DFT results

Compound	Space group	System	Theory	Result
orthorhombic lithium metaborate dihydrate	Pbca	T = 300 K	r²SCAN	phononic part of the thermal conductivity 2.9 W/(m K); lattice contribution to thermal conductivity in the isotopically pure limit 3.0 W/(m K); κL at 100 nm grain size 2.4 W/(m K); phononic thermal diffusivity 1.2 mm²/s; isochoric volumetric heat capacity 2.48 MJ/(m³ K)
Zn2Pt2SnO8	C2/m	-	HSE	calculated minimum vertical gap between the valence and conduction bands 2.90 eV